Simulation summary

| crystal | symmetry | system | method | CBM effective mass [m₀] |
|---|---|---|---|---|
| CsK2AsO4 | I-42m, No. 121 | +0.5% [110] uniaxial strain | HSE06 | 0.43 |
| K3LuNb2O8 | P-3m1 | - | r²SCAN+D3(BJ)-ATM | 1.06 |
| RbCoO2 | I-42d | - | r²SCAN+U | 2.40 |
| K2NaBrF2 | P4/mmm, No. 123 | - | r2SCAN | 0.46 |
| C4H8N4O2 | P-1, No. 2 | - | r²SCAN+rVV10 | 3.30 |
| CsSb4F13 | I-4, No. 82 | - | r2SCAN | 2.10 |
| C2N2S2Se | Pnma, No. 62 | at 1 GPa | rVV10 | 0.72 |
| Mo2Te3Se | P-6m2, No. 187 | - | r²SCAN+rVV10 | 0.68 |
| AuAlSe2 | R-3m, No. 166 | - | r2SCAN | 0.17 |
| NaAlS2 | I-4m2, No. 119 | - | PBEsol | 0.26 |
| H2GaCl5 | P1, No. 1 | - | LDA | 0.86 |
| Cs2TmLuO4 | P-3m1, No. 164 | - | r2SCAN | 0.46 |
| strontium nitride fluoride (Sr2NF) | R-3m, No. 166 | - | r2SCAN | 0.39 |
| KB3S5 | P1 | - | r²SCAN+D3(BJ) | 1.02 |
| K4LiPu3O12 | Im-3m, No. 229 | - | r2SCAN | 1.90 |
| Rb2KAg3Sb2 | R-3m, No. 166 | (10-10)-plane biaxial strain: +1% | PBEsol | 0.31 |
| V4O7F5 | P1 | - | r²SCAN+U | 4.00 |
| Ba3Ga2Se6 | C2/c, No. 15 | - | r²SCAN+rVV10 | 0.78 |
| MnPF | P-1, No. 2 | - | r2SCAN | 1.00 |
| KNa2H3 | Immm | - | PBEsol | 0.74 |
| FeCrO4F | C2/c, No. 15 | - | r²SCAN+U | 3.10 |
| CoAuF5 | C2/c, No. 15 | - | r²SCAN+U | 5.90 |
| NaC2O2 | P21/c, No. 14 | - | r2SCAN | 3.30 |
| ZnCoF4 | C2/c | - | r²SCAN+U | 0.53 |
| CS2 | P42/mnm | +1.5% biaxial strain in the (001) plane | HSE06+D3 | 1.52 |
| Na2HgGaF8 | Cmmm, No. 65 | - | r2SCAN | 28.00 |
| NiMnCl4 | P2/m, No. 10 | - | r²SCAN+U+rVV10 | 5.40 |
| CH4P2O | P-421m | at 3 GPa | r²SCAN+D3(BJ) | 1.03 |
| Cs2KGaI4 | P2/m | - | r²SCAN+rVV10 | 0.63 |
| RbBi3O4Br2 | Amm2, No. 38 | - | r2SCAN | 0.54 |
| normal spinel magnesium gallate | - | - | HSE06 with spin-orbit coupling where it matters | 0.31 |
| CO14 | R-3m, No. 166 | - | HSE06+D3 | 1.85 |